First-principles data

CH₄LiN₃ (lithium guanidinate) in P2₁/c, monoclinic by r2SCAN+rVV10 => electrons per atom (filled shells, C 2p) 1.8, band centre from the valence band top (filled shells, C 2p) -5.73 eV, electrons per atom (filled shells, N 2p) 4.2, band centre from the valence band top (filled shells, N 2p) -3.81 eV, electrons per atom (filled shells, H 1s) 0.5, band centre from the valence band top (filled shells, H 1s) -7.12 eV
MgN₄Sn₅ in P2/m, monoclinic by r2SCAN+rVV10 => energy of formation 0.1 eV per atom